DFT results

Formula & Space group & Functional & Remark & Result \\
\hline
InLaO3 & R-3c & PBEsol & - & unit-cell volume (hexagonal axes) 417.7 Å³; number of atoms in the cell 30 \\
Cl3Ti & P-1 & r2SCAN+U & - & unit-cell volume 459.4 Å³; number of atoms in the cell 16 \\
Cu2Se4SiSn & P3_121 & r2SCANh & - & unit-cell volume (24 atoms) 565.9 Å³ \\
Au3Ga2Sr2 & Cmcm & r2SCAN & - & unit-cell volume 651.6 Å³; number of formula units Z 4 \\
HInNb3 & Ama2 & r2SCAN & - & unit-cell volume (Z = 4) 310.8 Å³ \\
CdHgSTe & Pmm2 & PBEsol & - & unit-cell volume (4 atoms) 118.3 Å³ \\
InPt2SbY & P4/nmm & r2SCAN & - & unit-cell volume 223.9 Å³; number of atoms in the cell 10 \\
KMnTe2 & I-4m2 & LDA & - & unit-cell volume 233.8 Å³; number of atoms in the cell 8; volume per atom 29.22 Å³ \\
Au8Ti & I4/mmm & r2SCAN & - & unit-cell volume (18 atoms) 313.6 Å³; volume per atom 17.42 Å³ \\
TeZn & R-3m & PET-MAD-S 1.6+D3(BJ) (machine-learned potential) & - & unit-cell volume (hexagonal axes, Z = 6) 328.6 Å³ \\
Cu3AsSe2S2 & Cmm2 & HSE12 & - & unit-cell volume 318.7 Å³; number of formula units Z 2 \\
YIrTeS2 & Pnma & r2SCAN & - & unit-cell volume 415.2 Å³; number of formula units Z 4; volume per atom 20.76 Å³ \\
ordered SiSe0.75S0.25 & C2 & LDA & doubtful: it relaxed to a cell whose proportions differ from the given one's by over 8% & unit-cell volume (16 atoms) 384.5 Å³ \\
C4Si3Sn & P3m1 & PBEsol & - & unit-cell volume 93.36 Å³; number of formula units Z 1 \\
Cs2O3Sn2 & R-3m & r2SCAN+rVV10 & - & unit-cell volume (hexagonal axes) 532.4 Å³; number of formula units Z 3; volume per atom 25.35 Å³ \\
CaSb & R3m & r2SCAN & - & unit-cell volume (hexagonal axes, Z = 6) 397.0 Å³ \\
AlFe2MoN & P4/mmm & mBEEF & - & unit-cell volume (5 atoms) 58.41 Å³ \\
Mg2S5SeSn4 & Pmm2 & vdW-DF & - & unit-cell volume 302.3 Å³; number of atoms in the cell 12 \\
chalcopyrite CdSb2Sn & - & MACE-MPA-0 (machine-learned potential) & - & unit-cell volume (Z = 4) 574.3 Å³ \\
TlIrS2 & P63/mmc & HSE06 & - & unit-cell volume 163.1 Å³; number of formula units Z 2 \\
Zr3NiAuCuAl3 & P-6 & vdW-DF2 & - & unit-cell volume (Z = 1) 163.2 Å³ \\
HMo3N3 & P-3m1 & r2SCAN & - & unit-cell volume (Z = 2) 132.4 Å³ \\
IrPt5 & P2/m & r2SCAN & - & unit-cell volume (6 atoms) 90.64 Å³ \\
CsLaSTe & R3m & PBEsol & - & unit-cell volume (hexagonal axes) 433.7 Å³; number of formula units Z 3 \\